{"formula": "Zr6CO5", "sg": "P4/mmm, no. 123", "xc": "DFT-r2SCAN", "density [g cm⁻³]": 6.804, "avg. NN distance r_NN [Å]": 2.225, "cell length a [Å]": 3.158, "lattice parameter c [Å]": 15.64, "mean distance d_avg of the 6 nearest atoms from the O site [Å]": 2.412}
{"formula": "Mn5Ir", "sg": "Cmmm", "case": "(151) surface", "xc": "DFT-r2SCAN", "surface energy [J m-2]": 1.89}
{"formula": "C4H14MgN2O10P2", "sg": "P21, no. 4", "xc": "r²SCAN+rVV10", "average partial charge on nitrogen by Bader partitioning [e]": -1.15, "average partial charge on hydrogen by Bader partitioning [e]": 0.25, "average partial charge on magnesium by Bader partitioning [e]": 1.78, "average partial charge on carbon by Bader partitioning [e]": 1.04, "average partial charge on phosphorus by Bader partitioning [e]": 3.66, "average partial charge on oxygen by Bader partitioning [e]": -1.45}
{"formula": "YI3(0001) on top of Cu2CdSiS4(010)", "xc": "r²SCAN+rVV10 with HSE06 band edges", "VBO (YI3 − Cu2CdSiS4) [eV]": -0.792, "CBO (YI3 − Cu2CdSiS4) [eV]": 0.231}
{"formula": "Ni-Cu-In compound Ni2CuIn5", "sg": "Imm2, no. 44", "xc": "DFT-HSE06", "V/N [Å^3/atom]": 20.0}
{"formula": "lanthanum scandium germanide La3Sc2Ge3", "sg": "P63/mcm, no. 193", "xc": "DFT-r2SCAN", "number of electrons outside the atoms per formula unit": 0.12}
{"formula": "iron ruthenium zinc nitride Fe2RuZnN", "sg": "P4/mmm, no. 123", "xc": "DFT-r2SCAN", "N NQCC (absolute value) [MHz]": 0.232, "maximum nitrogen nuclear quadrupole resonance (NQR) frequency [MHz]": 0.174}
{"formula": "Ce4N2Se3", "sg": "C2/c, no. 15", "case": "300 K", "xc": "DFT-r2SCAN", "frequency at which the normalised accumulated lattice thermal conductivity for 100 nm crystallites reaches 50% [1/cm]": 51, "frequency at which the normalised accumulated lattice thermal conductivity for 100 nm crystallites reaches 90% [1/cm]": 134}